With r²SCAN, we obtain for tetragonal Ti₅Bi₄ (I4/m, #87) a magnetization of 0.30 T and a spin polarization at the Fermi level of 6 %.
Calculations on orthorhombic TlYbInTe₃ (Cmcm, #63) with r2SCAN+rVV10 yield a magnetization of 0.004 T and a spin polarization at the Fermi level of -75 %.
Calculations on rhombohedral Sr₂PdAlO₆ (R3̄m, #166) with r²SCAN yield a magnetization of 0.096 T and a spin polarization at the Fermi level of -100 %.
With r2SCAN+U, we obtain for triclinic Ba₂V₃F₁₂ (P1̄, #2) a magnetization of 0.35 T.
Calculations on tetragonal Cr₃FeRh₁₂ (P4/mmm, #123) with r²SCAN yield a magnetization of 0.083 T and a spin polarization at the Fermi level of 25 %.
With r2SCAN+U, we obtain for monoclinic Nb₂MoO₆ (C2/m, #12) a magnetization of 0.24 T.
With r²SCAN, we obtain for tetragonal Pd₆PtAg (P4/mmm, #123) a magnetization of 0.23 T and a spin polarization at the Fermi level of -60 %.
With r2SCAN+U, we obtain for monoclinic BaCuCrF₇ (Cc, #9) a magnetization of 0.18 T.
With r²SCAN, we obtain for monoclinic Sc₃ZnIn₃ (C2/m, #12) a magnetization of 0.062 T and a spin polarization at the Fermi level of 19 %.
With r²SCAN, we obtain for triclinic Sr₂Pt₇O₁₈ (P1̄, #2) a magnetization of 0.15 T and a spin polarization at the Fermi level of -87 %.
Calculations on orthorhombic Fe₃Ni₅ (Cmmm, #65) with r²SCAN yield a magnetization of 1.64 T and a spin polarization at the Fermi level of -51 %.
With r²SCAN, we obtain for orthorhombic SrCuMn₂Se₄ (Cmcm, #63) a magnetization of 0.60 T and a spin polarization at the Fermi level of 99 %.
Calculations on trigonal Am₃N₂ (P3̄m1, #164) with r2SCAN+rVV10 yield a magnetization of 2.50 T and a spin polarization at the Fermi level of 85 %.
Calculations on rhombohedral Na₆Nb₈O₁₅(PO₄)₅ (R32, #155) with r²SCAN yield a magnetization of 0.017 T.
Calculations on monoclinic BaCa₂Ga₂ (C2/m, #12) with r²SCAN yield a magnetization of 0.032 T and a spin polarization at the Fermi level of 8 %.
With r²SCAN, we obtain for RhIr2O6 (P321) a magnetization of 0.18 T and a spin polarization at the Fermi level of 6 %.
Calculations on orthorhombic Cu₁₇Mg₇O₂₄ (Pmm2, #25) with r2SCAN+U yield a magnetization of 0.024 T.
Calculations on triclinic Rb₂F₁₃ (P1̄, #2) with r²SCAN yield a magnetization of 0.049 T.
Calculations on monoclinic Sr₂GaWO₆ (P2₁/c, #14) with r2SCAN+U yield a magnetization of 0.096 T.
With r²SCAN, we obtain for orthorhombic TiCoRhCu (Pmmm, #47) a magnetization of 0.19 T and a spin polarization at the Fermi level of -82 %.
With r²SCAN, we obtain for tetragonal PaNpN₂Se (I4mm, #107) a magnetization of 0.50 T.
With r²SCAN, we obtain for orthorhombic TiTaNi (Fmmm, #69) a magnetization of 0.036 T and a spin polarization at the Fermi level of -10 %.
With r²SCAN, we obtain for tetragonal Sc₂MnAg (P4/mmm, #123) a magnetization of 0.49 T and a spin polarization at the Fermi level of -24 %.
With r2SCAN+rVV10, we obtain for Ba2AuAl (R3m) a magnetization of 0.046 T and a spin polarization at the Fermi level of 27 %.
With r²SCAN, we obtain for cubic Sc₂HgTl (Fm3̄m, #225) a magnetization of 0.11 T and a spin polarization at the Fermi level of 5 %.
With r²SCAN, we obtain for FeIr3 (I4/mmm) a magnetization of 0.93 T, an absolute spin polarisation at the Fermi level of 55 % and a ferromagnetic stabilization energy relative to the lowest competing magnetic order of 62 meV per magnetic atom.
With r²SCAN, we obtain for tetragonal Mn₃Ga₂Cr₁₂Se₂₄ (I4̄m2, #119) a magnetization of 0.67 T.
With r2SCAN+U, we obtain for Fe5Ti3O12 (P1) a magnetization of 0.39 T.
Calculations on tetragonal La₅Mg₄Ag (P4/mmm, #123) with r²SCAN yield a magnetization of 0.010 T and a spin polarization at the Fermi level of 12 %.
Calculations on orthorhombic Sr₆InSi₂ (Immm, #71) with r²SCAN yield a magnetization of 0.058 T and a spin polarization at the Fermi level of 58 %.
Calculations on Ti5Co4Al (P4/mmm) with r²SCAN yield a magnetization of 0.39 T and a spin polarization at the Fermi level of 57 %.
Calculations on VNi5Rh6 (Immm) with r²SCAN yield a magnetization of 0.55 T and a spin polarization at the Fermi level of -44 %.